Calculations on Im-3m Mo(110) on Pm-3m ThRh3(100) with r2SCAN+rVV10 yield a work of separation (WoS) of 5.12 J/m2, a minimum distance across the interface d_min of 2.46 Å and a contact potential of -0.22 eV.
With r2SCAN+rVV10, we obtain for Pm-3m PdCu3(111) on Pmmn TaNi3(100) a work of separation (WoS) of 4.39 J/m2, a minimum distance across the interface d_min of 2.51 Å and a contact potential of -0.01 eV.
With r2SCAN+rVV10, we obtain for LaRh₂(100) [Fd3̄m] grown on Zr₂Si(101) [I4/mcm] a work of separation (WoS) of 4.08 J/m2, a minimum distance across the interface d_min of 2.38 Å and a contact potential of 0.626 eV.
With r2SCAN+rVV10, we obtain for an Ag(111) coating on Mo-terminated MoC(0001) (tungsten carbide structure) an interfacial cleavage energy of 2.77 J/m2, a work of adhesion (capped at twice the metal surface energy) of 2.48 J/m2, a contact angle of 0 degrees and an equilibrium interfacial distance d0 of 2.51 Å.